## YSc2Sb (P42/n)
r2SCAN+rVV10 results
area-averaged γ of the equilibrium crystal shape (ECS): 1.20 J/m2
largest {hkl} Wulff area fraction: 16 %
flatness of the equilibrium crystal shape: 1
elongation ratio of the Wulff shape: 1.03
equilibrium morphology sphericity: 0.97
formation energy of a 5 nm nanoparticle: -0.417 eV/atom